Calculated properties

r2SCAN with HSE06 band edges gives the O vacancy (VO) in KTlO₂ (R3̄m, #166) (under the most favorable growth conditions for the defect) a formation energy at the VBM for charge state +2 of -2.36 eV. r2SCAN with HSE06 band edges gives an interstitial H atom (Hᵢ) in CaY₂O₄ (Cmcm, #63) (under the most favorable growth conditions for the defect) a formation energy at the VBM for charge state +1 of -2.18 eV and a formation energy at the VBM for charge state -1 of 5.55 eV. r2SCAN with HSE06 band edges predicts that an interstitial H atom (Hᵢ) in MgSiO₃ ilmenite (under the most favorable growth conditions for the defect) has a formation energy at the VBM for charge state +1 of -1.88 eV, a formation energy at the VBM for charge state 0 of 4.36 eV and a formation energy at the VBM for charge state -1 of 9.89 eV. r2SCAN+rVV10 with HSE06 band edges predicts that Mg on La's site in La4Bi2S9 (Pnma) (site 4c at 0.32 0.25 0.27, in the growth that favours it most) has a formation energy at the VBM for charge state +1 of 1.39 eV and a formation energy at the VBM for charge state -1 of 2.11 eV. r2SCAN+rVV10 with HSE06 band edges gives O-site N (NO) in ScOCl (Pmmn, #59) (under the most favorable growth conditions for the defect) a formation energy at the VBM for charge state +1 of 1.37 eV, a formation energy at the VBM for charge state 0 of 2.44 eV and a formation energy at the VBM for charge state -1 of 4.21 eV. r2SCAN with HSE06 band edges gives interstitial O in TbTaO4 (C2/c) (in the growth that favours it most) a formation energy at the VBM for charge state +2 of 1.07 eV, a formation energy at the VBM for charge state +1 of 1.75 eV, a formation energy at the VBM for charge state 0 of 2.63 eV and a formation energy at the VBM for charge state -2 of 8.10 eV. r2SCAN with HSE06 band edges gives the Hf vacancy (VHf) in zircon-type HfSiO₄ (under the most favorable growth conditions for the defect) a formation energy at the VBM for charge state +3 of 9.48 eV, a formation energy at the VBM for charge state +2 of 10.19 eV, a formation energy at the VBM for charge state -3 of 15.42 eV and a formation energy at the VBM for charge state -4 of 17.94 eV. r2SCAN with HSE06 band edges gives the Sr vacancy (VSr) in Sr₂Bi₂O₂S₃ (C2/m, #12) (under the most favorable growth conditions for the defect) a formation energy at the VBM for charge state +4 of -0.26 eV, a formation energy at the VBM for charge state +3 of 0.68 eV and a formation energy at the VBM for charge state -2 of 3.72 eV. r2SCAN with HSE06 band edges gives an interstitial H atom (Hᵢ) in CuAlSeS (I2₁2₁2₁, #24) (under the most favorable growth conditions for the defect) a formation energy at the VBM for charge state +1 of 0.89 eV, a formation energy at the VBM for charge state 0 of 1.95 eV and a formation energy at the VBM for charge state -1 of 3.08 eV. r2SCAN with HSE06 band edges predicts that an interstitial H atom (Hᵢ) in Cu₂InAlS₄ (I4̄, #82) (under the most favorable growth conditions for the defect) has a formation energy at the VBM for charge state +1 of 0.73 eV and a formation energy at the VBM for charge state -1 of 3.36 eV. r2SCAN with HSE06 band edges predicts that the S vacancy (VS) in La₃MgAlS₇ (P6₃, #173) (growth environment most conducive to this defect, lattice site 6c (0.1, 0.58, 0.27)) has a formation energy at the VBM for charge state +2 of -2.87 eV, a formation energy at the VBM for charge state +1 of -0.46 eV, a formation energy at the VBM for charge state 0 of 1.57 eV and a formation energy at the VBM for charge state -1 of 4.87 eV. r2SCAN with HSE06 band edges gives Sn on In's site in In6MoO12 (R-3) (in the growth that favours it most) (remark: further charges may be stable) a formation energy at the VBM for charge state +1 of -2.89 eV. r2SCAN with HSE06 band edges gives Tm on Y's site in YSnF7 (P21/c) (in the growth that favours it most) (remark: further charges may be stable) a formation energy at the VBM for charge state 0 of 0.13 eV. r2SCAN with HSE06 band edges predicts that an interstitial H atom (Hᵢ) in layered perovskite La₂Ti₂O₇ (P2₁, #4) (under the most favorable growth conditions for the defect) (remark: further charges may be stable) has a formation energy at the VBM for charge state +1 of -2.22 eV and a formation energy at the VBM for charge state -1 of 5.78 eV. r2SCAN+rVV10 with HSE06 band edges predicts that As-site B (BAs) in InAs (under the most favorable growth conditions for the defect) (remark: further charges may be stable) has a formation energy at the VBM for charge state 0 of 3.02 eV, a formation energy at the VBM for charge state -1 of 3.13 eV and a formation energy at the VBM for charge state -2 of 3.42 eV. r2SCAN+rVV10 with HSE06 band edges predicts that interstitial H in 2H-WTe2 (P63/mmc) (in the growth that favours it most) has a formation energy at the VBM for charge state +1 of 0.52 eV, a formation energy at the VBM for charge state 0 of 1.42 eV, a formation energy at the VBM for charge state -1 of 2.67 eV and a formation energy at the VBM for charge state -2 of 4.22 eV. r2SCAN with HSE06 band edges gives Li-site Mg (MgLi) in M-LiTa₃O₈ (under the most favorable growth conditions for the defect) (remark: further charges may be stable) a formation energy at the VBM for charge state +1 of -4.31 eV. r2SCAN with HSE06 band edges gives Ag-site Na (NaAg) in Ag₂SO₃ (P2₁/c, #14) (lattice site 4e (0.07, 0.02, 0.2), growth environment where the defect forms most readily) a formation energy at the VBM for charge state 0 of 0.74 eV and a formation energy at the VBM for charge state -2 of 6.62 eV. r2SCAN+rVV10 with HSE06 band edges predicts that O-site F (FO) in PdSeO₃ (C2/m, #12) (8j site, fractional coordinates 0.22, 0.31, 0.71, in equilibrium with the competing phases the host would decompose into) has a formation energy at the VBM for charge state +1 of 0.17 eV, a formation energy at the VBM for charge state 0 of 1.39 eV and a formation energy at the VBM for charge state -1 of 3.20 eV. r2SCAN with HSE06 band edges predicts that O-site N (NO) in laurionite-type Pb(OH)I (chemical potential limit: equilibrium with host decomposition phases) has a formation energy at the VBM for charge state +3 of 2.34 eV, a formation energy at the VBM for charge state +2 of 1.77 eV, a formation energy at the VBM for charge state +1 of 2.46 eV, a formation energy at the VBM for charge state 0 of 3.20 eV and a formation energy at the VBM for charge state -1 of 4.10 eV. r2SCAN with HSE06 band edges predicts that an interstitial H atom (Hᵢ) in Ba₂Zr₇O₁₆ (R3̄, #148) (under the most favorable growth conditions for the defect) has a formation energy at the VBM for charge state +1 of -2.07 eV and a formation energy at the VBM for charge state -1 of 5.72 eV. r2SCAN with HSE06 band edges gives Zr-site Al (AlZr) in Sr₆CaZr(BO₃)₆ (R3̄, #148) (under the most favorable growth conditions for the defect) (remark: further charges may be stable) a formation energy at the VBM for charge state 0 of 0.50 eV and a formation energy at the VBM for charge state -1 of 2.04 eV. r2SCAN with HSE06 band edges predicts that N-site C (CN) in GaAl₃N₄ (P4̄3m, #215) (under the most favorable growth conditions for the defect) has a formation energy at the VBM for charge state +2 of 2.97 eV, a formation energy at the VBM for charge state 0 of 3.44 eV and a formation energy at the VBM for charge state -1 of 5.30 eV. r2SCAN with HSE06 band edges gives an interstitial H atom (Hᵢ) in AgCuHgSiS₄ (I4̄, #82) (under the most favorable growth conditions for the defect) (remark: further charges may be stable) a formation energy at the VBM for charge state +1 of 0.44 eV and a formation energy at the VBM for charge state -1 of 3.14 eV. r2SCAN with HSE06 band edges predicts that the O vacancy (VO) in ScInO₃ (R3̄, #148) (under the most favorable growth conditions for the defect) (remark: further charges may be stable) has a formation energy at the VBM for charge state +2 of -3.63 eV, a formation energy at the VBM for charge state +1 of -0.91 eV and a formation energy at the VBM for charge state 0 of 1.91 eV. r2SCAN+rVV10 with HSE06 band edges predicts that Se vacancy in La4N2Se3 (C2/c) (site 4e at 0 0.4 0.25, in the growth that favours it most) (remark: further charges may be stable) has a formation energy at the VBM for charge state +2 of -3.33 eV and a formation energy at the VBM for charge state +1 of -1.72 eV. r2SCAN+rVV10 with HSE06 band edges gives In-site Zn (ZnIn) in In₂Te₃ (I4₁md, #109) (under the most favorable growth conditions for the defect) (remark: further charges may be stable) a formation energy at the VBM for charge state +1 of 1.34 eV, a formation energy at the VBM for charge state 0 of 1.04 eV and a formation energy at the VBM for charge state -1 of 1.45 eV. r2SCAN with HSE06 band edges predicts that B vacancy in Sr3B6O11F2 (P21) (site 2a at 0.1 0.86 0.94, in the growth that favours it most) has a formation energy at the VBM for charge state +3 of 1.91 eV, a formation energy at the VBM for charge state +2 of 1.78 eV, a formation energy at the VBM for charge state +1 of 2.71 eV, a formation energy at the VBM for charge state 0 of 4.82 eV, a formation energy at the VBM for charge state -2 of 9.61 eV and a formation energy at the VBM for charge state -3 of 12.56 eV. r2SCAN with HSE06 band edges gives O-site C (CO) in cristobalite-type BAsO₄ (under the most favorable growth conditions for the defect) (remark: further charges may be stable) a formation energy at the VBM for charge state -2 of 15.99 eV. r2SCAN with HSE06 band edges predicts that an interstitial Li atom (Liᵢ) in Rh2O3(II)-type In₂O₃ (under the most favorable growth conditions for the defect) has a formation energy at the VBM for charge state +1 of -1.23 eV and a formation energy at the VBM for charge state 0 of 1.23 eV. r2SCAN with HSE06 band edges gives Sr-site Li (LiSr) in Sr₂CuO₂Br (R3̄m, #166) (under the most favorable growth conditions for the defect) a formation energy at the VBM for charge state 0 of 1.51 eV and a formation energy at the VBM for charge state -1 of 2.90 eV. r2SCAN+rVV10 with HSE06 band edges predicts that Zn-site vanadium in ZnAl₂Te₄ (I4̄, #82) (under the most favorable growth conditions for the defect) (remark: further charges may be stable) has a formation energy at the VBM for charge state +2 of 0.58 eV, a formation energy at the VBM for charge state +1 of 0.10 eV, a formation energy at the VBM for charge state 0 of 0.96 eV, a formation energy at the VBM for charge state -1 of 3.08 eV and a formation energy at the VBM for charge state -2 of 5.82 eV.